Computed values

* PtAlRhO6 in No. 163: r2SCAN electrons per atom (filled shells, O 2p) 4.9, band centre from the Fermi level (filled shells, O 2p) -4.14 eV
* Pd6Au5Sb in No. 71: r2SCAN electrons per atom (filled shells, Sb 5p) 3.1, band centre from the Fermi level (filled shells, Sb 5p) -4.91 eV